Calculated properties

Compound	Symmetry	Functional	Unit cell volume (8 atoms) [Å³]
Pt3Sb	I4/mmm	r2SCAN	135.4